Calculated properties

orthorhombic Hf3NbC2N2 in Cmmm
functional: PET-OMat-S (machine-learned potential)
arithmetic mean of the Voigt and Reuss shear moduli: 170.5 GPa
Hill Young's modulus E_H: 418.2 GPa
Poisson's ratio (Voigt–Reuss–Hill average): 0.226
polycrystalline longitudinal elastic wave velocity v_l: 6.367 km s⁻¹
transverse sound velocity v_t of the polycrystalline aggregate: 3.788 km s⁻¹
Debye characteristic temperature from elastic data: 547.2 K

tetragonal HfTi2Pt4Sb4 in I-42m, at T = 300 K
functional: r2SCAN meta-GGA
intragrain lattice thermal conductivity along a for a grain size of 100 nm: 4.7 W m-1 K-1
intragrain lattice thermal conductivity along b for a grain size of 100 nm: 4.7 W m-1 K-1
κ_L along c in a single 100 nm grain: 4.2 W m-1 K-1

Ga2B4As3Sb3 in P3m1
functional: DFT (PBEsol)
Debye characteristic temperature from elastic data: 425.0 K

rhombohedral lithium hexafluoroniobate in R-3
functional: DFT (PBEsol)
formation enthalpy: -3.17 eV per atom

orthorhombic ordered Ga0.75Al0.25P0.75Sb0.25 in Amm2, Zn dopant on an Al site (Zn_Al), 1/4 substitution
functional: r2SCAN meta-GGA
calculated electronic gap between occupied and empty levels: 0.000 eV

hexagonal BaBi in P-6m2
functional: PET-MAD-S 1.6 (machine-learned potential)
remark: doubtful; without LO-TO splitting
highest-frequency Γ mode without LO–TO splitting: 98 cm^-1

trigonal Mg2In2Se4S in P-3m1
functional: r²SCAN+rVV10
relaxation strain of the exfoliated layer: 0.0 %
d_interlayer (bulk): 16.32 Å
shortest distance between atoms in adjacent layers: 3.91 Å

orthorhombic La3Al2Ge2 in Immm
functional: r2SCAN meta-GGA
plasma frequency ω_p: 2.12 eV
rms electron group velocity at E_F: 3.40 ×10⁵ m/s
figure of merit ρ_0λ: 41.3 ×10⁻¹⁶ Ω m²
plasma frequency along the direction where it is lowest: 0.80 eV
maximum plasma frequency: 3.20 eV
ρλ product along the best axis: 20.0 ×10⁻¹⁶ Ω m²

triclinic CoMn2NbO6 in P1
functional: HSE06 hybrid DFT
calculated bandgap: 2.72 eV

tetragonal YNiRuP2 in I-4m2
functional: r2SCAN meta-GGA
magnetization M: 0.00 μB/atom

Y2Pd3Ga4 in Cmce
functional: r2SCAN meta-GGA
4d orbital population per Y atom (occupied states): 2.1
barycentre of the filled part of the Y 4d band referenced to the Fermi energy: -2.37 eV
4d orbital population per Pd atom (occupied states): 9.2
barycentre of the filled part of the Pd 4d band referenced to the Fermi energy: -3.59 eV
4s orbital population per Ga atom (occupied states): 1.1
barycentre of the filled part of the Ga 4s band referenced to the Fermi energy: -6.58 eV

orthorhombic Nb2Zn3Ga3 in Pmmm
functional: r2SCAN meta-GGA
elastic stiffness C11: 249 GPa
elastic stiffness C12: 88.8 GPa
elastic stiffness C13: 89.3 GPa
elastic stiffness C22: 239 GPa
elastic stiffness C23: 83.6 GPa
elastic stiffness C33: 230 GPa